When Ge3 Ni2 Sc2 (Cmcm) is calculated with r²SCAN, the modulus of elasticity in shear is 76.9 GPa, the elastic modulus is 192 GPa, the negative ratio of transverse to axial strain is 0.25, the D_calc is 6.42 g cm⁻³, the hydrostatic bulk modulus is 125 GPa and the Ranganathan–Ostoja-Starzewski anisotropy index is 0.07. We ran r2SCAN+U on Co1 Cs2 Cu3 F12 (P1) and found that its EFG tensor eigenvalue Vzz for Co is 15.6 ×10²¹ V/m², its EFG asymmetry parameter η at the Co site is 0.18, its magnitude of e²qQ/h at the Co site is 158 MHz and its highest Co NQR frequency is 33.8 MHz. When TiNbMo2O6 (R3) (at 2.5 GPa) is calculated with PBEsol, the net magnetization is 0.06 μ_B/atom. When Ag1 O8 W2 Y1 (C2/m) (temp. 300 K) is calculated with r²SCAN, the lattice thermal conductivity along the a axis within a single 100 nm grain is 1.2 W m-1 K-1, the intragrain lattice thermal conductivity along b for a grain size of 100 nm is 1.1 W m-1 K-1 and the lattice thermal conductivity κL of an individual 100 nm crystallite along the c axis is 1.2 W m-1 K-1. We ran PBEsol on Al3 As1 Bi3 Ga1 (P3m1) and found that its min. optical phonon freq. at Γ (imag. as negative) is 26.79 cm-1. When an isolated Al impurity in In1 Sc3 (Pm-3m) is calculated with r²SCAN (remark: it replaces In; with a chemical potential of -1.46 eV for the replaced atom), the ΔH_sol (elemental solute reference) is -1.02 eV. We ran r²SCAN on Pd1 Sn1 Th1 (F-43m) and found that its D_calc is 9.75 g cm⁻³, its formation energy ΔEcp relative to the most competing phases is -116 meV atom⁻¹ and its cohesive energy is 5.39 eV atom⁻¹. When CsErZnTe3 (Cmcm) is calculated with r2SCAN+rVV10, the avg. Bader charge (Cs) is 0.78 e, the avg. Bader charge (Er) is 1.80 e, the avg. Bader charge (Zn) is 0.53 e and the avg. Bader charge (Te) is -1.04 e. When Ba2CuTeO6 (I4/mmm) (at 600 K) is calculated with r²SCAN, the median mean free path of heat carriers is 4.1 nm, the median phonon group velocity (heat-carrying modes) is 2.8 km/s and the median τ of heat-carrying phonons is 1.8 ps. When holes in 3R-gallium(II) selenide is calculated with PBEsol on HSE06 bands + spin-orbit coupling, the total density-of-states effective mass at 300 K is 0.62 m0, the band-edge effective density of states at T = 300 K is 1.2 ×10¹⁹ per cm³, the modelled thermoelectric power at 1 × 10¹⁸ carriers/cm³ and 300 K is 390 μV/K, the modeled maximum power factor at 300 K is 7.5 μW/(cm K²), the ε∞ is 6.70 and the static relative permittivity is 8.8. We ran r²SCAN on Ca1 Ga2 N2 Sr1 (P4mm) and found that its EFG tensor eigenvalue Vzz for Sr is 6.48 ×10²¹ V/m², its EFG asymmetry parameter η at the Sr site is 0.00, its magnitude of e²qQ/h at the Sr site is 47.8 MHz, its highest Sr NQR frequency is 7.97 MHz, its EFG tensor eigenvalue Vzz for Ca is 2.43 ×10²¹ V/m² and its EFG asymmetry parameter η at the Ca site is 0.00. We ran r2SCAN+U on Cr1 Ge1 O6 Rh1 (P42nm) (temp. 300 K) and found that its lattice thermal conductivity along the a axis within a single 100 nm grain is 16 W m-1 K-1, its intragrain lattice thermal conductivity along b for a grain size of 100 nm is 16 W m-1 K-1 and its lattice thermal conductivity κL of an individual 100 nm crystallite along the c axis is 18 W m-1 K-1.